First-principles data

- TlMgGaCl6 in P312: HSE unit-cell volume (Z = 1) 255.4 Å³
- NbFeCoZn in F-43m, No. 216: r²SCAN unit-cell volume 211.7 Å³, number of formula units Z 4
- FeCu4In in F-43m, No. 216: GGA-PBEsol (remark: not the ground state) unit-cell volume (Z = 4) 315.5 Å³
- TiCuAl2 in P4/mmm: PET-OMAD-S (machine-learned potential) unit-cell volume (Z = 1) 57.35 Å³, volume per atom 14.34 Å³